Calculated properties

TiBi4 (space group P4/mcc) was studied in r2SCAN+rVV10, where its magnetic moment equals 0.00 μB per formula unit.
Within DFT-PBEsol, Ta2Ni3Si (space group P63/mmc) is found to have a magnetic moment of 0.00 μB per formula unit.
Pb₂MnNbO₆ (space group P2₁/m) was studied in PBE+U (remark: another spin order may be lower), where its net magnetic moment equals 4.0 μB/formula unit.
Within DFT (r2SCAN), NaMg₂F₅ (space group Cmcm) is found to have a magnetic moment per formula unit of 0.00 μB.
CoNi₂ (space group P-3m1) was studied in DFT (r2SCAN), where its net magnetic moment equals 3.19 μB/formula unit.
Within DFT-PBEsol, FeCoNi2B2 (space group Fmm2) is found to have a total spin moment of 2.63 μB per formula unit.
titanium azide trichloride (Ti(N₃)Cl₃) (space group P-1) was studied in r2SCAN+D4, where its net magnetic moment equals 0.00 μB/formula unit.
Within r2SCAN+rVV10, Cu₂Mg₂O₅ (space group P-1) is found to have a net moment of 0.00 μB per formula unit.